First-principles data

Q: What does r2SCAN+U give for CuRhTeO6 [C2/c, monoclinic]?
A: The Cu 3d PDOS at EF (states/eV/Cu atom) is 0.084, the Rh 4d PDOS at EF (states/eV/Rh atom) is 1.41, the Te 5s PDOS at EF (states/eV/Te atom) is 0.015, the Te 5p PDOS at EF (states/eV/Te atom) is 0.022 and the O 2p PDOS at EF (states/eV/O atom) is 0.23.

Task: estimate the DFT-r2SCAN result for the Ba-Rh-Al compound BaRh2Al3 [Cmcm, orthorhombic].
Answer: Ba 5d PDOS at EF (states/eV/Ba atom) 0.54, Rh 4d PDOS at EF (states/eV/Rh atom) 0.38 and Al 3p PDOS at EF (states/eV/Al atom) 0.34

Q: What does DFT-r2SCAN give for yttrium scandium oxide (Y2Sc2O) [P4/mmm, tetragonal]?
A: The Y 4d PDOS at EF (states/eV/Y atom) is 0.98, the Sc 3d PDOS at EF (states/eV/Sc atom) is 1.28 and the O 2p PDOS at EF (states/eV/O atom) is 0.032.

Task: estimate the DFT-r2SCAN result for Ba4Pd3 [I-43d].
Answer: Ba 5d PDOS at EF (states/eV/Ba atom) 0.48 and Pd 4d PDOS at EF (states/eV/Pd atom) 0.044

Q: What does DFT-r2SCAN give for the Fe-Pd-Bi compound FePd6Bi [P4/mmm, tetragonal]?
A: The Fe 3d PDOS at EF (states/eV/Fe atom) is 0.46, the Pd 4d PDOS at EF (states/eV/Pd atom) is 0.31, the Bi 6s PDOS at EF (states/eV/Bi atom) is 0.026 and the Bi 6p PDOS at EF (states/eV/Bi atom) is 0.34.

Q: What does DFT-r2SCAN give for AgSeF6 [Fm-3m, cubic]?
A: The Ag 4d PDOS at EF (states/eV/Ag atom) is 0.31, the Se 4p PDOS at EF (states/eV/Se atom) is 0.017 and the F 2p PDOS at EF (states/eV/F atom) is 0.10.

Q: What does DFT-r2SCAN give for Zr2CrNiIr2Al2 [P-4m2]?
A: The Zr 4d PDOS at EF (states/eV/Zr atom) is 0.16, the Cr 3d PDOS at EF (states/eV/Cr atom) is 0.19, the Ni 3d PDOS at EF (states/eV/Ni atom) is 0.47, the Ir 5d PDOS at EF (states/eV/Ir atom) is 0.14 and the Al 3p PDOS at EF (states/eV/Al atom) is 0.11.

Q: What does DFT-r2SCAN give for the Sr-Pd-Sn compound Sr3Pd4Sn4 [C2/m, monoclinic]?
A: The Sr 4d PDOS at EF (states/eV/Sr atom) is 0.36, the Pd 4d PDOS at EF (states/eV/Pd atom) is 0.24, the Sn 5s PDOS at EF (states/eV/Sn atom) is 0.032 and the Sn 5p PDOS at EF (states/eV/Sn atom) is 0.62.

Q: What does DFT-r2SCAN give for the Ti-Ag-Ga compound Ti4AgGa5 [P4/mmm, tetragonal]?
A: The Ti 3d PDOS at EF (states/eV/Ti atom) is 1.04, the Ag 4d PDOS at EF (states/eV/Ag atom) is 0.044, the Ga 4s PDOS at EF (states/eV/Ga atom) is 0.025 and the Ga 4p PDOS at EF (states/eV/Ga atom) is 0.17.

Task: estimate the DFT-r2SCAN result for Ag6SnBi [Pmm2].
Answer: Ag 4d PDOS at EF (states/eV/Ag atom) 0.044, Sn 5s PDOS at EF (states/eV/Sn atom) 0.055, Sn 5p PDOS at EF (states/eV/Sn atom) 0.54, Bi 6s PDOS at EF (states/eV/Bi atom) 0.022 and Bi 6p PDOS at EF (states/eV/Bi atom) 0.56

Q: What does DFT-r2SCAN give for platinum aluminum silicide (Pt7AlSi2) [I4/mmm, tetragonal]?
A: The Pt 5d PDOS at EF (states/eV/Pt atom) is 0.30, the Al 3p PDOS at EF (states/eV/Al atom) is 0.17 and the Si 3p PDOS at EF (states/eV/Si atom) is 0.21.

Q: What does DFT-r2SCAN give for the Sc-Ru-Ga compound ScRuGa2 [Fm-3m, cubic]?
A: The Sc 3d PDOS at EF (states/eV/Sc atom) is 0.37, the Ru 4d PDOS at EF (states/eV/Ru atom) is 0.77, the Ga 4s PDOS at EF (states/eV/Ga atom) is 0.080 and the Ga 4p PDOS at EF (states/eV/Ga atom) is 0.15.

Task: estimate the r2SCAN+U+rVV10 result for rubidium chromium tin bromide (Rb3Cr2SnBr9) [P-3m1, trigonal].
Answer: Cr 3d PDOS at EF (states/eV/Cr atom) 0.43, Sn 5s PDOS at EF (states/eV/Sn atom) 0.037, Sn 5p PDOS at EF (states/eV/Sn atom) 0.059 and Br 4p PDOS at EF (states/eV/Br atom) 0.036

Q: What does r2SCAN+rVV10 give for barium strontium indium nitride (BaSr2InN) [P4/mmm, tetragonal]?
A: The Ba 5d PDOS at EF (states/eV/Ba atom) is 0.32, the Sr 4d PDOS at EF (states/eV/Sr atom) is 0.26, the In 5s PDOS at EF (states/eV/In atom) is 0.015, the In 5p PDOS at EF (states/eV/In atom) is 0.92 and the N 2p PDOS at EF (states/eV/N atom) is 0.35.

Task: estimate the DFT-r2SCAN result for the Mg-Pt-Zn-Ga compound MgPt2Zn2Ga2 [R-3m, rhombohedral].
Answer: Pt 5d PDOS at EF (states/eV/Pt atom) 0.14, Zn 3d PDOS at EF (states/eV/Zn atom) 0.007, Ga 4s PDOS at EF (states/eV/Ga atom) 0.062 and Ga 4p PDOS at EF (states/eV/Ga atom) 0.34

Q: What does r2SCAN+rVV10 give for thallium uranium plutonium telluride (Tl3UPu3Te8) [R-3m, rhombohedral]?
A: The Te 5s PDOS at EF (states/eV/Te atom) is 0.002 and the Te 5p PDOS at EF (states/eV/Te atom) is 0.073.

Q: What does r2SCAN+rVV10 give for C40H24F4N2O8Ru2 [P-1, triclinic]?
A: The N 2p PDOS at EF (states/eV/N atom) is 0.34, the H 1s PDOS at EF (states/eV/H atom) is 0.00, the Ru 4d PDOS at EF (states/eV/Ru atom) is 2.27, the C 2p PDOS at EF (states/eV/C atom) is 0.027, the O 2p PDOS at EF (states/eV/O atom) is 0.12 and the F 2p PDOS at EF (states/eV/F atom) is 0.00.

Task: estimate the DFT-r2SCAN result for hafnium aluminum carbide (Hf4AlC3) [P6_3/mmc, hexagonal].
Answer: Hf 5d PDOS at EF (states/eV/Hf atom) 0.24, Al 3p PDOS at EF (states/eV/Al atom) 0.14 and C 2p PDOS at EF (states/eV/C atom) 0.031

Task: estimate the DFT-r2SCAN result for francium rhodium oxide (Fr2Rh3O4) [Fmmm, orthorhombic].
Answer: Rh 4d PDOS at EF (states/eV/Rh atom) 0.55 and O 2p PDOS at EF (states/eV/O atom) 0.12

Task: estimate the DFT-r2SCAN result for PaIrAl [P-62m].
Answer: Pa 6d PDOS at EF (states/eV/Pa atom) 0.38, Pa 5f PDOS at EF (states/eV/Pa atom) 0.78, Ir 5d PDOS at EF (states/eV/Ir atom) 0.11 and Al 3p PDOS at EF (states/eV/Al atom) 0.12

Q: What does DFT-r2SCAN give for the Sr-La-Ni compound SrLa2Ni [R3m, rhombohedral]?
A: The Sr 4d PDOS at EF (states/eV/Sr atom) is 0.71, the La 5d PDOS at EF (states/eV/La atom) is 1.12, the La 4f PDOS at EF (states/eV/La atom) is 0.10 and the Ni 3d PDOS at EF (states/eV/Ni atom) is 0.12.

Task: estimate the DFT-r2SCAN result for TaRhB2 [Pnma].
Answer: Ta 5d PDOS at EF (states/eV/Ta atom) 0.65, Rh 4d PDOS at EF (states/eV/Rh atom) 0.75 and B 2p PDOS at EF (states/eV/B atom) 0.17

Q: What does DFT-r2SCAN give for Heusler Ru2VGa?
A: The Ru 4d PDOS at EF (states/eV/Ru atom) is 0.085, the V 3d PDOS at EF (states/eV/V atom) is 0.33, the Ga 4s PDOS at EF (states/eV/Ga atom) is 0.001 and the Ga 4p PDOS at EF (states/eV/Ga atom) is 0.019.

Q: What does DFT-r2SCAN give for VPd3Au2 [C2/m]?
A: The V 3d PDOS at EF (states/eV/V atom) is 1.25, the Pd 4d PDOS at EF (states/eV/Pd atom) is 0.36 and the Au 5d PDOS at EF (states/eV/Au atom) is 0.11.